At the GGA-PBEsol level, HfTiO4 [P21] shows a unit cell volume (12 atoms) of 125.5 Å³.

At the r2SCAN+D3 level, MoI2 [Cmce] shows a unit cell volume of 2533 Å³ and a number of atoms in the cell of 72.

At the r²SCAN level, vacancy-ordered double perovskite cesium hexabromoplatinate shows a unit cell volume (Z = 4) of 1259 Å³.

At the r2SCAN+U level, MnVSiO<sub>4</sub> [Pnma] shows a unit cell volume of 318.1 Å³ and a number of atoms in the cell of 28.

According to PET-MAD-S 1.6+D3(BJ) (machine-learned potential), alpha-hafnium nitride bromide has a unit cell volume (Z = 2) of 126.8 Å³.

According to HSE12, Rb<sub>2</sub>LiAuH<sub>6</sub> [I4/mmm] has a unit cell volume of 328.8 Å³, a number of atoms in the cell of 20 and a volume per atom of 16.44 Å³.

According to r²SCAN, BeB<sub>9</sub>O<sub>13</sub>(OH)<sub>3</sub> [P1] has a unit cell volume of 205.9 Å³, a number of atoms in the cell of 29 and a volume per atom of 7.100 Å³.

According to r²SCAN, GaSbO<sub>3</sub> [R3m] has a unit cell volume (hexagonal axes) of 189.8 Å³ and a number of atoms in the cell of 15.